{"compound": "Li₂RbSeCl", "space_group": "I4mm, #107", "method": "GGA-PBEsol", "lowest zone-center optical phonon frequency (negative if imaginary) [cm-1]": 61.89, "average electronic part of the relative permittivity": 3.398, "directionally averaged long-wavelength refractive index": 1.843, "birefringence (n_e − n_o)": -0.054}